{"compound": "Sc4Te3S2", "space_group": "C2/m, #12", "method": "r2SCAN", "unit-cell volume [Å³]": 454.5, "number of formula units Z": 2}
{"compound": "copper(II) aluminate", "space_group": "Cm, #8", "method": "r2SCAN", "unit cell volume [Å³]": 787.1, "number of formula units Z": 12, "volume per atom [Å³]": 9.370}
{"compound": "B2 LaIn", "method": "SCAN", "conventional cell volume (Z = 1) [Å³]": 61.75}
{"compound": "PaHfC2", "space_group": "R-3m, #166", "method": "r2SCAN", "cell volume V (hexagonal axes, Z = 3) [Å³]": 174.1}
{"compound": "GaB2Al3N6", "space_group": "P31m, #157", "method": "PBEsol", "conventional cell volume [Å³]": 107.2, "number of formula units Z": 1, "volume per atom [Å³]": 8.931}
{"compound": "CsLaTe2", "space_group": "C2/m, #12", "method": "r2SCAN", "cell volume (8 atoms) [Å³]": 351.4}
{"compound": "BaZrTe3", "space_group": "Cmmm, #65", "method": "PBEsol", "conventional cell volume [Å³]": 686.2, "number of atoms in the cell": 20, "volume per atom [Å³]": 34.31}
{"compound": "In6TaVO8", "space_group": "Pmm2", "method": "PBEsol", "volume of the conventional unit cell (16 atoms) [Å³]": 297.1, "volume per atom [Å³]": 18.57}
{"compound": "TiMn6Ge6", "space_group": "P6/mmm, #191", "method": "r2SCAN", "unit-cell volume [Å³]": 180.8, "number of formula units Z": 1}
{"compound": "Na2HfF6", "space_group": "P-31m", "method": "PBEsol", "volume of the unit cell [Å³]": 125.9, "number of formula units Z": 1, "volume per atom [Å³]": 13.99}
{"compound": "MgZr2H6", "space_group": "P-3m1, #164", "method": "r2SCAN", "cell volume V [Å³]": 81.18, "number of atoms in the cell": 9, "volume per atom [Å³]": 9.020}
{"compound": "Fe4GeTe", "space_group": "P-62m, #189", "method": "r2SCAN", "unit cell volume (Z = 3) [Å³]": 301.0, "volume per atom [Å³]": 16.72}
{"compound": "Ta3Co3Cu4", "space_group": "P3m1, #156", "method": "r2SCAN", "unit cell volume [Å³]": 137.7, "number of formula units Z": 1}
{"compound": "strontium manganese trioxide", "space_group": "C2221, #20", "method": "MACE-MPA-0 (machine-learned potential)", "remark": "not the ground state", "unit cell volume (Z = 8) [Å³]": 491.3}
{"compound": "1T-platinum(IV) sulfide", "method": "HSE06", "remark": "it relaxed far from the starting structure", "volume of the conventional unit cell [Å³]": 68.64, "number of atoms in the cell": 3}
{"compound": "InOBr", "space_group": "Pmmn", "method": "optB86b-vdW", "conventional cell volume (6 atoms) [Å³]": 129.9}